Computed values

compound & symmetry & case & method & remark & result \\
\hline
fluorite-type nickel disilicide & - & - & optPBE-vdW & - & min. optical phonon freq. at Γ (imag. as negative) 284.8 1/cm \\
Ba$_{5}$NO$_{18}$Re$_{3}$ & P6$_{3}$cm, hexagonal & - & HSE06 hybrid DFT & - & calculated smallest direct gap 3.99 eV; calculated electronic band gap E$_{g}$ with SOC included 3.97 eV; calculated minimum direct band gap with spin-orbit coupling 3.98 eV \\
CuNi3O6 & Cmmm & - & r2SCAN meta-GGA & - & largest atom-resolved magnetic moment 0.67 μB; magnetization 0.12 T; Fermi-level spin polarization magnitude 67 % \\
Nb3O5 & Cc & - & r2SCAN meta-GGA & - & volume per atom 11.9 Å³ per atom \\
half-Heusler FeTeTi & - & conduction-band electrons & r2SCAN+SOC & The undoped crystal's own electrons and holes change the coefficient by 10 μV/K or more up to 10¹⁸ per cm³ at 900 K, and the second set's often at heavier doping and lower temperature too. Those values hang on the gap, and on giving electrons and holes the same relaxation time. r2SCAN usually makes a gap too narrow & max. power factor/τ (T = 300 K) 11 ×10¹⁰ W/(m K² s); max. power factor/τ (T = 600 K) 41 ×10¹⁰ W/(m K² s); max. power factor/τ (T = 900 K) 73 ×10¹⁰ W/(m K² s) \\
Br$_{9}$Rb$_{3}$Sb$_{2}$ & P$\bar{3}$m1, trigonal & - & r2SCAN+rVV10 & has imaginary modes; without LO-TO splitting & top zone-centre optical mode 215 1/cm \\
melt-quenched amorphous Sb-Te-S (30 at.% Te and 29 at.% S, balance Sb) & - & - & r2SCAN+rVV10 & a learned potential made the glass & density (d) 5.129 g/cm^3; Young's modulus (Y) 20.308 GPa; mean coordination number 2.553; bond length (mean) 2.708 Å; energy of formation -0.102 eV atom⁻¹ \\
MnRh$_{2}$Ti & P4/mmm, tetragonal & - & PBEsol+SOC & - & D(E) averaged from about 0.2 eV below to about 0.2 eV above E$_{F}$ 0.372 states/eV per atom; largest on-site spin moment 3.772 μB; maximum on-site orbital magnetic moment (absolute value) 0.015 μB \\
NaS$_{2}$Tl & C2/m, monoclinic & - & PET-MAD-S 1.6 (machine-learned potential) & - & isotropic shear modulus μ (Hill approximation) 12.06 GPa; Young's modulus (Voigt–Reuss–Hill average) 33.41 GPa; Poisson's ratio (Hill) 0.385; polycrystalline longitudinal elastic wave velocity v$_{l}$ 3.444 km s⁻¹; polycrystalline shear wave velocity 1.487 km s⁻¹; Debye temperature Θ$_{D}$ from the average sound velocity 178.0 K \\
GeNSc$_{3}$ & P4/mbm, tetragonal & - & r2SCAN meta-GGA & - & N quadrupolar coupling constant C$_{Q}$ (absolute value) 0.330 MHz; highest nuclear quadrupole resonance frequency of nitrogen 0.248 MHz \\
IrO$_{6}$SrTi & P312, trigonal & at 300 K & r2SCAN meta-GGA & - & 100 × F$_{cubic}$/F$_{harmonic}$ at classical thermal displacements 16; % of heat-carrying phonon scattering from 4ph processes 11; 100 × κ$_{C}$/(κ$_{P}$ + κ$_{C}$) 7 \\
yttrium orthoscandate & Ibca, orthorhombic & - & r2SCAN with the gap of HSE06, with independent particles & - & imaginary part of the film's refractive index at 365 nm 0.00; film RI at 365 nm 2.04 \\